First-principles data

HSE06 run on cubic copper molybdenum telluride Cu3MoTe4 (space group P-43m) finished: calculated band gap in one spin channel = 1.55 eV
HSE06 run on monoclinic sodium manganese titanium sulfide NaMnTiS4 (space group P2/m) finished: calculated band gap in one spin channel = 1.35 eV
HSE06 run on rhombohedral europium manganese oxide Eu3MnO6 (space group R-3) finished: calculated band gap in one spin channel = 4.16 eV
HSE06 run on monoclinic cesium copper technetium chloride CsCu2TcCl8 (space group C2/m) finished: calculated band gap in one spin channel = 3.33 eV
HSE06 run on trigonal copper manganese fluoride CuMn2F9 (space group P-3m1) finished: calculated band gap in one spin channel = 5.45 eV
HSE06 run on cubic copper cobalt sulfide CuCo5S8 (space group F-43m) finished: calculated band gap in one spin channel = 1.66 eV
HSE06 run on cubic yttrium copper oxide YCu6O8 (space group Fm-3m) finished: calculated band gap in one spin channel = 2.53 eV
HSE06 run on SrLa(AsO4)2 (space group I-4) finished: calculated band gap in one spin channel = 6.58 eV
HSE06 run on CsCd(CO3)2 (space group C2/c) finished: calculated band gap in one spin channel = 6.28 eV
HSE06 run on CsBeMnSe3 (space group Cmcm) finished: calculated band gap in one spin channel = 2.91 eV
HSE06 run on monoclinic lithium protactinium cobalt hydride Li2PaCoH8 (space group P2/m) finished: calculated band gap in one spin channel = 3.53 eV
HSE06 run on hexagonal sodium plutonium oxide Na5Pu3O12 (space group P-62m) finished: calculated band gap in one spin channel = 3.64 eV
HSE06 run on CsK2(CO3)2 (space group C2/m) finished: calculated band gap in one spin channel = 6.02 eV
HSE06 run on orthorhombic calcium yttrium manganese oxide CaYMn2O6 (space group Pmc2_1) finished: calculated band gap in one spin channel = 4.72 eV
HSE06 run on monoclinic sodium chromium zirconium sulfide Na3CrZr2S6 (space group C2/m) finished: calculated band gap in one spin channel = 1.28 eV
HSE06 run on triclinic lanthanum manganese nitride La2MnN3 (space group P1) finished: calculated band gap in one spin channel = 1.18 eV
HSE06 run on triclinic nickel vanadium oxide NiV9O15 (space group P-1) finished: calculated band gap in one spin channel = 4.19 eV
HSE06 run on cubic barium yttrium platinum oxide Ba8Y3Pt4O18 (space group Pm-3m) finished: calculated band gap in one spin channel = 1.73 eV
HSE06 run on SrRhO3 (space group Cmcm) finished: calculated band gap in one spin channel = 3.09 eV
HSE06 run on cubic CuMn2Se2S2 (space group F-43m) finished: calculated band gap in one spin channel = 1.54 eV
HSE06 run on cubic strontium hafnium iridium oxide Sr2HfIrO6 (space group Fm-3m) finished: calculated band gap in one spin channel = 4.09 eV
HSE06 run on trigonal copper tantalum fluoride Cu2TaF8 (space group P-3m1) finished: calculated band gap in one spin channel = 3.90 eV
HSE06 run on rhombohedral Sc6SbO12 (space group R-3) finished: calculated band gap in one spin channel = 5.83 eV
HSE06 run on monoclinic mercury chromium tantalum selenide Hg2CrTa2Se6 (space group C2/m) finished: calculated band gap in one spin channel = 0.62 eV